Crystal, Space group, System, Theory, Remark, Result
monoclinic hafnium oxide, -, Mg-Sc pair (Mg_Hf–Sc_Hf), PBE0, -, binding energy of the complex for Mg_Hf^0 + Sc_Hf^1- → (Mg_Hf–Sc_Hf)^1- (isolated defects minus complex) 0.30 eV; binding energy of the complex for Mg_Hf^2- + Sc_Hf^1- → (Mg_Hf–Sc_Hf)^3- (isolated defects minus complex) -0.35 eV
quartz (silica), "P3221, no. 154", C-S pair (C_Si–S_O), r2SCAN, C_Si–S_O can rearrange into a lower defect; the host may rearrange around C_Si–S_O(+2), binding energy of the complex for C_Si^1+ + S_O^1+ → (C_Si–S_O)^2+ (isolated defects minus complex) 1.78 eV